First-principles data

Q: What does DFT-r2SCAN give for CuHg2InS4 (Pmn21, orthorhombic)?
A: The states at Fermi level with spin-orbit coupling is 0.001 per eV per atom.

Q: What does DFT-r2SCAN give for AsAuPd4 (C2/m, monoclinic)?
A: The states at Fermi level with spin-orbit coupling is 0.39 per eV per atom.

Task: estimate the r2SCAN+rVV10 result for F7Hg12Sn (P1, triclinic).
Answer: states at Fermi level with spin-orbit coupling 0.10 per eV per atom

Q: What does DFT-r2SCAN give for BePa2Si3 (Pmm2, orthorhombic)?
A: The states at Fermi level with spin-orbit coupling is 0.85 per eV per atom.